HfZrFeRu (space group F-43m, cubic)
functional: r2SCAN + spin-orbit coupling
orbital moments (spins along a, Ru): 0.003 μB

BiMnO3 (space group Pnma)
functional: r2SCAN + spin-orbit coupling
orbital moments (spins along c, Mn): -0.016 μB
orbital moments (spins along b, Mn): -0.013 μB

CsCdVCl<sub>6</sub> (space group C2, monoclinic)
functional: r2SCAN + spin-orbit coupling
orbital moments (spins along b, V): -0.035 μB

V<sub>6</sub>MnNi (space group Pm-3, cubic)
functional: r2SCAN + spin-orbit coupling
orbital moments (spins along a, V): -0.004 μB
orbital moments (spins along a, Mn): 0.003 μB
orbital moments (spins along a, Ni): 0.004 μB

TiNbFeCo (space group F-43m, cubic)
functional: r2SCAN + spin-orbit coupling
orbital moments (spins along a, Ti): -0.018 μB
orbital moments (spins along a, Nb): 0.005 μB
orbital moments (spins along a, Fe): 0.020 μB
orbital moments (spins along a, Co): 0.049 μB

TaV<sub>2</sub>Se<sub>4</sub>S<sub>2</sub> (space group P3m1, trigonal)
functional: r2SCAN + spin-orbit coupling
orbital moments (spins along c, Ta): 0.004 μB

hexagonal close-packed palladium
functional: r2SCAN + spin-orbit coupling
orbital moments (spins along c, Pd): 0.056 μB
orbital moments (spins along [120], Pd): 0.057 μB

Mn<sub>2</sub>Ni<sub>4</sub>Zn<sub>2</sub>C (space group I4/mmm, tetragonal)
functional: r2SCAN + spin-orbit coupling
orbital moments (spins along a, Ni): 0.023 μB
orbital moments (spins along a, C): 0.001 μB

NbCrSi (space group P-62m, hexagonal)
functional: r2SCAN + spin-orbit coupling
orbital moments (spins along a, Nb): -0.005 μB

TiVSb (space group Pmmn)
functional: r2SCAN + spin-orbit coupling
orbital moments (spins along c, Ti): -0.011 μB
orbital moments (spins along c, V): -0.018 μB
orbital moments (spins along a, Ti): -0.007 μB
orbital moments (spins along a, V): -0.014 μB

MgCoIn<sub>2</sub> (space group Cmcm, orthorhombic)
functional: r2SCAN + spin-orbit coupling
orbital moments (spins along a, Co): 0.084 μB

Fe<sub>3</sub>Cu (space group Cmmm, orthorhombic)
functional: r2SCAN + spin-orbit coupling
orbital moments (spins along c, Cu): 0.010 μB

VPd<sub>14</sub>Al (space group P4/mmm, tetragonal)
functional: r2SCAN + spin-orbit coupling
orbital moments (spins along c, V): 0.003 μB

Fe<sub>2</sub>VS<sub>3</sub> (space group P2<sub>1</sub>/m, monoclinic)
functional: r2SCAN + spin-orbit coupling
orbital moments (spins along b, V): -0.030 μB
orbital moments (spins along [1 0 −0.77], V): -0.020 μB

FePt<sub>4</sub> (space group R-3m, rhombohedral)
functional: r2SCAN + spin-orbit coupling
orbital moments (spins along c, Fe): 0.073 μB

tetragonal MoFeO₄Cl (space group P4/nmm)
functional: r2SCAN + spin-orbit coupling
orbital moments (spins along c, Cl): 0.001 μB

VRuP<sub>2</sub> (space group Pmc2<sub>1</sub>, orthorhombic)
functional: r2SCAN + spin-orbit coupling
orbital moments (spins along a, V): -0.004 μB

Mg2MnMoO6 (space group P1)
functional: r2SCAN + spin-orbit coupling
orbital moments (spins along [1 0.87 0.29], Mn): -0.016 μB
orbital moments (spins along [1 0.87 0.29], Mo): -0.037 μB
orbital moments (spins along [0.06 0.27 1], Mn): -0.007 μB
orbital moments (spins along [0.06 0.27 1], Mo): -0.041 μB

CsCuVCl<sub>6</sub> (space group C2, monoclinic)
functional: r2SCAN + spin-orbit coupling
orbital moments (spins along b, Cu): 0.023 μB
orbital moments (spins along b, V): -0.033 μB

VNi<sub>4</sub>Pd<sub>3</sub> (space group I4/mmm, tetragonal)
functional: r2SCAN + spin-orbit coupling
orbital moments (spins along c, V): -0.007 μB
orbital moments (spins along a, V): -0.005 μB

Mn<sub>2</sub>NbGa (space group P4/mmm, tetragonal)
functional: r2SCAN + spin-orbit coupling
orbital moments (spins along a, Nb): -0.021 μB

ScMo2Fe9 (space group R-3m)
functional: r2SCAN + spin-orbit coupling
orbital moments (spins along c, Sc): -0.003 μB
orbital moments (spins along a, Sc): -0.002 μB

LaCo<sub>2</sub>Ga<sub>2</sub> (space group I4/mmm, tetragonal)
functional: r2SCAN + spin-orbit coupling
orbital moments (spins along c, Co): 0.065 μB
orbital moments (spins along a, Co): 0.077 μB

Sc2CrTeO8 (space group Cmmm)
functional: r2SCAN + spin-orbit coupling
orbital moments (spins along a, Cr): -0.052 μB
orbital moments (spins along c, Cr): -0.026 μB

Mn4CoIrSi2 (space group P-4m2)
functional: r2SCAN + spin-orbit coupling
orbital moments (spins along c, Ir): -0.025 μB
orbital moments (spins along a, Ir): -0.018 μB

Y<sub>2</sub>NbMnSi<sub>2</sub> (space group P-4m2, tetragonal)
functional: r2SCAN + spin-orbit coupling
orbital moments (spins along c, Nb): -0.017 μB
orbital moments (spins along a, Nb): -0.006 μB

Cr<sub>2</sub>Ni<sub>9</sub>Cu (space group P4/mmm, tetragonal)
functional: r2SCAN + spin-orbit coupling
orbital moments (spins along c, Cu): 0.003 μB
orbital moments (spins along a, Cu): 0.003 μB

LaMnGa<sub>3</sub> (space group Pm-3m, cubic)
functional: r2SCAN + spin-orbit coupling
orbital moments (spins along a, Mn): 0.016 μB

CaLaCo (space group Cmcm, orthorhombic)
functional: r2SCAN + spin-orbit coupling
orbital moments (spins along [1 0.04 0], Co): 0.062 μB
orbital moments (spins along c, Co): 0.062 μB

Hf<sub>6</sub>FeSn<sub>2</sub> (space group P-62m, hexagonal)
functional: r2SCAN + spin-orbit coupling
orbital moments (spins along a, Fe): 0.035 μB

Zr<sub>3</sub>MnIr<sub>2</sub> (space group P4/mmm, tetragonal)
functional: r2SCAN + spin-orbit coupling
orbital moments (spins along a, Ir): 0.019 μB

ScHfFe2 (space group P4/mmm)
functional: r2SCAN + spin-orbit coupling
orbital moments (spins along c, Fe): 0.051 μB